First-principles data

Pd2InCu3 [P4/mmm] by HISS => average volume per atom 14.5 Å³ per atom
Sr2TeSe2 [I4/mmm], at 2 GPa by LAK => average volume per atom 30.6 Å³ per atom
C22H24N4O4Zn [P-1] by r2SCAN+rVV10 => average volume per atom 9.7 Å³ per atom
CsZn2Br5 [P2_1/m] by r2SCAN+rVV10 => average volume per atom 32.0 Å³ per atom
ScMgAu2Ga2 [P-3m1] by r2SCAN => average volume per atom 17.9 Å³ per atom
Ga3AlAsSb3 [R3m] by SevenNet-l3i5 (machine-learned potential) => average volume per atom 28.1 Å³ per atom
Zr3CoZn [Pmc2_1] by r2SCAN => average volume per atom 18.9 Å³ per atom
Ta2CrIr [P4/mmm], -2.4% biaxial strain in the (001) plane by r2SCAN-L => average volume per atom 15.3 Å³ per atom
Sc3TiMnP5 [P63mc] by r2SCAN+rVV10 => average volume per atom 17.3 Å³ per atom
ordered Cd0.6Hg0.4S [Imm2] by PBEsol => average volume per atom 25.1 Å³ per atom
La8FeCo2 [C2/m] by r2SCAN => average volume per atom 31.6 Å³ per atom
Ru7Ga3 [C2/m] by PBEsol => average volume per atom 13.6 Å³ per atom